First-principles data

Ti4N (C2/m) by r2SCAN -> ΔH_f -0.86 eV per atom
Ta2MoCrN4(11-20) (P-6m2), 5.7 Å thin film by HSE06 (remark: doubtful: the result may have an error that comes from the set-up or the analysis) -> maximum spin magnetic moment on a single atom 2.866 μ_B